formula  space group  case  functional  remark  result
Hf2Pt  Fd-3m  Zr substituting for Hf (14-fold site), 1 in 16  r²SCAN  -  substitution energy 0.06 eV
orthorhombic CaPtAg  Imma  -  r²SCAN  -  nearest-neighbour Ag–Ag distance 2.70 angstrom; Pt–Ag nearest-neighbor distance 2.76 angstrom; Ca–Pt nearest-neighbor distance 3.21 angstrom
orthorhombic Ca₄InSn₃  Pmm2  -  r²SCAN  -  Ca 3d projected DOS at the Fermi level (states/eV per Ca atom) 0.20; In 5s projected DOS at the Fermi level (states/eV per In atom) 0.018; In 5p projected DOS at the Fermi level (states/eV per In atom) 0.31; Sn 5s projected DOS at the Fermi level (states/eV per Sn atom) 0.012; Sn 5p projected DOS at the Fermi level (states/eV per Sn atom) 0.17
rhombohedral Pb₂MgSnTe₄  R3m  ε_biax = -2% in the (112̄0) plane  HSE06  -  lattice strain Δd/d0 of the (112̄0) planes 1.668 %
orthorhombic CrNiP₂  Pmc2₁  -  r²SCAN  -  E_f -0.49 eV atom⁻¹
TaMoTe4  Pmn21  -  r2SCAN+rVV10  -  theoretical Eg^SOC 0.00 eV
Li2BeBr4  I-42m  -  r2SCAN+rVV10  -  energy above the ground-state hull 17 meV per atom; cohesive energy per atom 3.33 eV atom⁻¹; ρ 3.21 g cm⁻³
amorphous Ge₄₃Se₂₄Te₃₃  -  -  r2SCAN+rVV10  a learned potential made the glass; its conductivities tend to be high  Cahill–Pohl κ_min at room temperature 0.29 W m-1 K-1; high-temperature minimum thermal conductivity (Cahill model) 0.30 W m-1 K-1; P-wave velocity VP 2.47 km/s; shear wave speed 1.36 km/s
tetragonal Ni₂AuGa  P4/mmm  -  r²SCAN  -  interband part of Im ε(ω) at a photon energy of 3 eV 12; interband part of Im ε(ω) at a photon energy of 5 eV 8.2
orthorhombic BaAg₂GeSe₂S₂  Fmm2  -  r2SCAN+rVV10  -  energy above the ground-state hull 9 meV per atom; cohesive energy per atom 3.90 eV atom⁻¹; ρ 5.44 g cm⁻³
trigonal RhSF  P3m1  at a temperature of 600 K  r2SCAN+rVV10  -  median phonon group velocity (heat-carrying modes, κ_max direction) 2.8 km/s; median lifetime of phonons carrying heat along the best-conducting direction 6.8 ps
Cd4SSe2Te  P-4m2  -  PBEsol  -  reciprocal of the direction-averaged inverse hole effective mass 0.143 mₑ